DFT results

potassium cadmium trichloride (Pnma) by r2SCAN+rVV10 -> unit cell volume 501.0 Å³, number of atoms in the cell 20
CuIn6Sb2 (P-62m) by r2SCAN -> volume of the conventional unit cell 229.9 Å³, number of atoms in the cell 9
Li3Tl3CrBr8 (C2/m) by r2SCAN+U+rVV10 -> volume of the conventional unit cell 839.7 Å³, number of formula units Z 2
Sc₃Rh (Pnma) by PET-OMat-S (machine-learned potential) -> conventional cell volume 344.9 Å³, number of formula units Z 4
CaHfO3 (R-3) by r2SCAN -> unit cell volume (hexagonal axes, 30 atoms) 404.7 Å³
RhPtCuAl (F4̄3m) by SevenNet-0 (machine-learned potential) -> unit-cell volume (Z = 4) 223.7 Å³
Na2PdH2 (I4/mmm) by r2SCAN -> unit-cell volume (Z = 2) 141.0 Å³
Mg₄Cd₃ZnTe₈ (P4̄) by r2SCAN+rVV10 -> conventional cell volume 530.1 Å³, number of atoms in the cell 16
Cr₃CoB₂ (Fmm2) by r2SCAN -> volume of the unit cell 216.5 Å³, number of formula units Z 4, volume per atom 9.020 Å³
Ra2IBrF2 (P21/m) by r2SCAN -> volume of the unit cell 354.5 Å³, number of formula units Z 2
MnCu₃Te₄ (P4̄3m) by PET-OMat-S (machine-learned potential) -> volume of the conventional unit cell (Z = 1) 207.8 Å³
CaCd₅ (P6/mmm) by MS-B86bl -> unit cell volume 145.5 Å³, number of atoms in the cell 6
Cs4CrPtF12 (R-3m) by PET-OMat-S (machine-learned potential) -> volume of the unit cell (hexagonal axes) 1170 Å³, number of formula units Z 3, volume per atom 21.67 Å³
RbO3 (I4/mcm) by SevenNet-l3i5 (machine-learned potential) -> cell volume (32 atoms) 639.6 Å³
Sc5MgNi6 (Immm) by r2SCAN -> cell volume V (Z = 2) 367.4 Å³
cesium hexachloroplatinate (Fm3̄m) by SCAN -> volume of the conventional unit cell 1074 Å³, number of formula units Z 4